Simulation summary

1. PbVO₃ (lead vanadium oxide) in I4₁md: r2SCAN+rVV10 unit cell volume 517.6 Å³, number of formula units Z 8
2. SrPbFeBiO₆ in F4̄3m: PET-OMat-S (machine-learned potential) (remark: not the ground state) unit cell volume 559.8 Å³, number of formula units Z 4